Calculated properties

## Sr$_{3}$BiP (Pnma), at T = 300 K
r2SCAN+rVV10 results
κ$_{L}$ ∥ a (within one 100 nm grain): 0.67 W/m-K
κ$_{L}$ along b in a single 100 nm grain: 0.81 W/m-K
intragranular κ$_{lat}$ along the c axis (grain size 100 nm): 0.61 W/m-K

## Ti$_{2}$N (P$\bar{3}$m1), applied [11$\bar{2}$0]–[1$\bar{1}$00] shear of +2.4%
MACE-MPA-0 (machine-learned potential) results
softest optical mode frequency at q = 0 (negative if unstable): 183.8 cm-1

## LaSc$_{2}$Zn$_{6}$ (P6/mmm)
DFT-r2SCAN results
spectral reflectance R(λ) at 450 nm: 53 %
spectral reflectance R(λ) at 550 nm: 51 %
spectral reflectance R(λ) at 633 nm: 59 %
spectral reflectance R(λ) at 650 nm: 60 %

## Cs2KGa9 (I-4m2)
DFT-r2SCAN results
in-plane (ab) hole effective mass: 0.17 m_0
hole effective mass along [001]: 0.95 m_0